Calculated properties

Li2SiTeSe2 (Cmc21) by derived from HSE06, and from the study of doping limits (r²SCAN+rVV10, against HSE06's band edges) => doping-limit window width 1.53 eV
GaAlTe3 (Cc) by derived from HSE06, and from the study of doping limits (r²SCAN+rVV10, against HSE06's band edges) => doping-limit window width 1.55 eV